{"compound": "C18H16Cl2N2O2", "space_group": "No. 2", "method": "r²SCAN+rVV10", "mean Bader basin volume (C) [Å³]": 9.3, "mean Bader basin volume (H) [Å³]": 5.3, "mean Bader basin volume (O) [Å³]": 17.0, "mean Bader basin volume (N) [Å³]": 17.8, "mean Bader basin volume (Cl) [Å³]": 30.4}
{"compound": "BaCoTaO5", "space_group": "No. 15", "method": "r²SCAN+U", "hole mass (at 9° from the normal to the bc plane) [m_e]": 2.0, "hole mass (at 9° from c) [m_e]": 12, "hole mass (along b) [m_e]": 16}